DFT results

Within revPBE, langasite-type Ca3Ga3TaSi2O14 is found to have a unit-cell volume (Z = 1) of 301.1 Å³.
Cl6 Pb1 Rb2 Sn1 (P21/c, monoclinic) was studied in r2SCAN+rVV10, where its unit-cell volume (20 atoms) equals 637.8 Å³.
U2ON (R-3m) was studied in r2SCAN, where its unit-cell volume (hexagonal axes) equals 175.3 Å³ and its number of formula units Z equals 3.
CaHgH3 (R3c) was studied in PBEsol, where its unit-cell volume (hexagonal axes) equals 419.1 Å³ and its number of atoms in the cell equals 30.
Au2 Ba1 O4 (I41/a, tetragonal) was studied in r2SCAN, where its unit-cell volume equals 430.4 Å³ and its number of atoms in the cell equals 28.
Al4 Co1 Cu1 Ti4 (Amm2, orthorhombic) was studied in vdW-DF3-opt2, where its unit-cell volume equals 292.9 Å³ and its number of atoms in the cell equals 20.
Within r2SCAN-L, Sc2Si3 (Imm2) is found to have a unit-cell volume of 181.3 Å³ and a number of formula units Z of 2.
Ge1 Se1 Th1 (I4/mmm, tetragonal) was studied in r2SCAN, where its unit-cell volume (12 atoms) equals 291.1 Å³.
B2AsSb (R3m) was studied in PET-OMAD-S (machine-learned potential), where its unit-cell volume (hexagonal axes) equals 188.5 Å³ and its number of formula units Z equals 3.
Within LDA+U, Al1 In1 O8 V2 (C2/m, monoclinic) is found to have a unit-cell volume (24 atoms) of 282.5 Å³.
Within r2SCAN, wurtzite MgO (P63mc) is found to have a unit-cell volume (Z = 2) of 46.93 Å³.
Within PBE, Ge1 P2 Zn1 (R3m, rhombohedral) is found to have a unit-cell volume (hexagonal axes, 12 atoms) of 248.6 Å³ and a volume per atom of 20.71 Å³.
Within r2SCAN, Zr2Ru (Fd-3m) is found to have a unit-cell volume of 1908 Å³ and a number of formula units Z of 32.
Cl6 Cs2 Ir1 Rb1 (Cmmm, orthorhombic) was studied in r2SCAN+rVV10, where its unit-cell volume (Z = 4) equals 1282 Å³.
Within PBE, Hf1 Li2 Mg1 O4 (I-4m2, tetragonal) is found to have a unit-cell volume (Z = 2) of 162.1 Å³.
LuAlO3 (Pm-3m) was studied in PBEsol, where its unit-cell volume (5 atoms) equals 48.76 Å³.